Simulation summary

Compound	Space group	Case	Theory	Result
NiB	I41/amd	(101) surface, ending in Ni over B and Ni	DFT-r2SCAN	azimuthally averaged tensile surface stress 1.5 N/m
Hf$_4$Co$_2$IrCu	R$\bar{3}$m	-	DFT-r2SCAN	Hf 5d partial density of states at the Fermi level per eV per Hf atom 0.47; Co 3d partial density of states at the Fermi level per eV per Co atom 0.14; Ir 5d partial density of states at the Fermi level per eV per Ir atom 0.086; Cu 3d partial density of states at the Fermi level per eV per Cu atom 0.11
YBiO2S	P3m1	-	DFT-r2SCAN	highest polar LO phonon frequency 531 cm-1
InGeO$_3$	P$\bar{3}$1m	-	DFT-r2SCAN	phonon thermal conductivity κ$_{ph}$ in the direction where it is highest, from the Boltzmann equation with r2SCAN at room temperature 22.57 W/m-K
Zn$_2$MnTa$_2$O$_8$	C2/c	(010) slab, top layer 2 O, then Zn$_2$MnO$_2$ (out of Zn$_2$MnTa$_2$O$_2$), 2 Ta (out of Zn$_2$MnTa$_2$O$_2$) and 4 O	r2SCAN+U	site-projected magnetic moment of the outermost Mn atoms 4.04 μ_B
behoite (Be(OH)$_2$)	-	-	DFT-r2SCAN	maximum longitudinal piezoelectric coefficient e$_{33}$* 0.41 C/m2; max. longitudinal piezo coefficient d 4.6 pC/N; highest piezoelectric d constant for shear deformation 13.2 pC/N; absolute hydrostatic piezoelectric constant d$_h$ 0.0 pC/N; longitudinal piezoelectric g constant maximised over direction 105 mV m/N; maximum k_t² 3.1 %
ZrTiMo$_2$C$_4$	C2/m	(010) slab, 4.6 Å thick film	DFT-PBEsol	N(E) within ~0.2 eV of E$_F$ 0.427 states/eV per atom
Y$_4$AuSeS$_2$	P2/m	-	DFT-r2SCAN	elastic tensor component C$_{46}$ 21.3 GPa